| Formula | Symmetry | Method | Result |
|---|---|---|---|
| V4WRu | P4/mmm | rMS-RPBEl | cell volume (6 atoms) 82.02 Å³ |
| Li2TaNbS6 | Pmc21 | MACE-MPA-0 (machine-learned potential) | cell volume V 412.0 Å³; number of formula units Z 2 |
| Mo3C2H | P-6m2 | DFT-r2SCAN | unit cell volume (Z = 2) 117.6 Å³; volume per atom 9.800 Å³ |
| W6CoIr | Pm-3 | DFT-PBE | cell volume (Z = 1) 123.2 Å³ |
| K4LiAlF8 | C2/m | PET-MAD-S 1.6 (machine-learned potential) | unit-cell volume (28 atoms) 404.6 Å³ |
| HfTiSnSe2S4 | Cm | r2SCAN+D3(BJ) | unit cell volume 409.7 Å³; number of atoms in the cell 18; volume per atom 22.76 Å³ |
| WMoSi4 | P-1 | PET-OMAD-S (machine-learned potential) | unit-cell volume 79.96 Å³; number of formula units Z 1; volume per atom 13.33 Å³ |
| RbTiCdAs2 | Pbcm | DFT-r2SCAN | volume of the unit cell 1990 Å³; number of formula units Z 16 |
| Rh6CoPt2 | C2/m | DFT-r2SCAN | cell volume V 249.8 Å³; number of formula units Z 2 |
| Y4TeSe3At4 | Cm | rev-vdW-DF2 | volume of the conventional unit cell 868.0 Å³; number of atoms in the cell 24; volume per atom 36.17 Å³ |
| InHgBi2P2 | Pm | DFT-PBEsol | unit cell volume (Z = 1) 147.8 Å³; volume per atom 24.64 Å³ |
| La2SSeH2 | P-3m1 | DFT-r2SCAN | volume of the conventional unit cell (6 atoms) 113.8 Å³ |